DFT results

According to a search for surface states (r2SCAN), ZnO (F-43m) has a calculated surface E_g with a semi-local functional of 1.06 eV.